Calculations on InRh7 (space group Fm-3m, #225) with vdW-DF-cx yield a unit cell volume of 458.4 Å³, a number of formula units Z of 4 and a volume per atom of 14.32 Å³. With r2SCAN+D4, we obtain for TaMoSe2S2 (space group P-6m2) a unit cell volume (6 atoms) of 122.8 Å³. Calculations on AsLuMnTe (space group P4/nmm, #129) with r2SCAN+rVV10 yield a cell volume V (Z = 2) of 209.1 Å³ and a volume per atom of 26.14 Å³. With DFT-r2SCAN, we obtain for N2Ti3 (space group Cmcm, #63) a volume of the conventional unit cell (20 atoms) of 224.8 Å³ and a volume per atom of 11.24 Å³.